Computed values

Crystal  Symmetry  Theory  Remark  Result
WReB4  Pmm2  DFT (r2SCAN)  -  conventional cell volume 55.86 Å³; number of atoms in the cell 6; volume per atom 9.310 Å³
KLiCdS2  P2/c  MACE-MPA-0 (machine-learned potential)  -  conventional cell volume (Z = 2) 275.5 Å³
RuO4  C2/c  r2SCAN+D3(BJ)-ATM+SOC  -  unit-cell volume 298.7 Å³; number of atoms in the cell 20
Sm2ErGa2  P4/mbm  DFT (r2SCAN)  -  unit cell volume (Z = 2) 259.9 Å³; volume per atom 25.99 Å³
TiGe2TaO6  Fm-3m  SevenNet-l3i5 (machine-learned potential)  -  volume of the unit cell (Z = 4) 495.8 Å³; volume per atom 12.40 Å³
Zr2P3S  P4mm  DFT (r2SCAN)  -  unit cell volume (Z = 2) 204.0 Å³
Hf4PbC2Se  P-6m2  DFT (r2SCAN)  -  conventional cell volume 135.3 Å³; number of atoms in the cell 8; volume per atom 16.92 Å³
merenskyite (PdTe2)  -  RPBE  -  unit cell volume (Z = 1) 78.75 Å³
Bi16MoSb15Te47I  Cm  r2SCAN+rVV10  -  cell volume V 5426 Å³; number of formula units Z 2
CeCoCu  Pnma  DFT (r2SCAN)  -  cell volume V 195.2 Å³; number of formula units Z 4; volume per atom 16.27 Å³
W2As2IBr  Pm  r2SCAN+D3(BJ)  -  conventional cell volume 267.4 Å³; number of formula units Z 2
GaY3N4  P3m1  DFT (LDA)  doubtful: it relaxed to a cell whose proportions differ from the given one's by over 8%  unit cell volume (Z = 1) 122.3 Å³; volume per atom 15.28 Å³